According to r2SCAN, SrNi5P2 (Immm, no. 71) (remark: the magnetic order is undecided) has a net moment of 0.42 μB/formula unit.

According to HSE06, MnCoPd2Ge8 (I4mm, no. 107) (remark: not the ground state) has a net moment m per formula unit of 4.37 μB.

At the r2SCAN level, Heusler ScCu2Ga shows a total moment μ_tot of 0.00 μB per formula unit.

At the r2SCAN level, ThCo2B2 (I4/mmm) shows a magnetic moment of 0.00 μB per formula unit.

According to r2SCAN, GeSi7O16 (Immm, no. 71) has a total spin moment of 0.00 μB per formula unit.

At the r2SCAN level, Ni3Ga3Al (Ia-3d, no. 230) shows a net moment per formula unit of 0.00 μB.

At the r2SCAN level, Hf3Ni4As4 (Pm, no. 6) shows a magnetic moment of 0.00 μB per formula unit.

At the r2SCAN level, Ca2CoTeO6 (P21/c) (remark: doubtful: the cell isn't fully relaxed; other calculations of this phase find no net moment) shows a net magnetic moment of 3.0 μB/formula unit.

At the r2SCAN level, FeScAlVN4 (Pc, no. 7) shows a magnetic moment per formula unit of 1.17 μB.

According to mBEEF, 1T-manganese diselenide has a net moment per formula unit of 3.01 μB.

At the BEEF-vdW level, La2Ru3Co (R-3m) shows a total spin moment per formula unit of 0.80 μB.

At the r2SCAN level, Cu7Zn5 (P-1, no. 2) shows a net magnetic moment of 0.00 μB/formula unit.

At the r2SCAN level, FeCoGaSi (F-43m, no. 216) shows a magnetic moment per formula unit of 0.00 μB.

At the HSE06 level, TiCrSi3C5 (P3m1, no. 156) (remark: another spin order may be lower) shows a magnetic moment of 2.0 μB/formula unit.

At the r2SCAN level, ThFeH8 (Amm2) shows a magnetic moment of 0.00 μB per formula unit.

According to PBEsol, ZnAlCrS4 (Imma, no. 74) (remark: other calculations of this phase find no net moment) has a magnetic moment of 3.00 μB per formula unit.

At the r2SCAN+rVV10 level, Tl2BaBr4 (Pmmn, no. 59) shows a net moment of 0.00 μB/formula unit.

At the r2SCAN level, TaW7 (R-3m, no. 166) shows a total magnetic moment of 0.00 μB/formula unit.

At the r2SCAN+rVV10 level, Au2TlBi4 (P42/mnm, no. 136) shows a total spin moment per formula unit of 0.00 μB.

At the r2SCAN level, Na2TiSi2O7·2H2O (C2) shows a total spin moment per formula unit of 0.00 μB.

At the r2SCAN level, V3Mo2B6 (Cmmm, no. 65) shows a total spin moment of 0.00 μB per formula unit.

At the r2SCAN level, RbKPd4 (F-43m) shows a net moment per formula unit of 0.00 μB.

At the PBE level, MnZnO2 (P1, no. 1) shows a total magnetic moment of 0.00 μB per formula unit.

At the r2SCAN level, Ti2Co3Sn2 (R3m, no. 160) shows a total magnetic moment of 0.00 μB per formula unit.

According to r2SCAN+rVV10, cobalt distannide (I4/mcm, no. 140) has a magnetic moment of 0.00 μB/formula unit.

According to r2SCAN, Ti2CSb (P63/mmc) has a total magnetic moment per formula unit of 0.00 μB.

According to r2SCANh, KNaCaSn (P4/nmm, no. 129) has a net magnetic moment of 0.00 μB/formula unit.

According to r2SCAN, MnRuAs (P4/nmm, no. 129) has a magnetic moment of 0.00 μB/formula unit.

According to r2SCAN, CoPd2Te4 (C2/m, no. 12) has a magnetic moment of 0.00 μB/formula unit.

At the PBEsol level, NiAuAg2 (R3m, no. 160) shows a total spin moment of 0.27 μB/formula unit.

According to PBE, NbIr2B2 (Cc, no. 9) has a magnetic moment of 0.00 μB per formula unit.

According to r2SCAN, ScIrH3 (Cmcm, no. 63) has a total moment μ_tot of 0.00 μB per formula unit.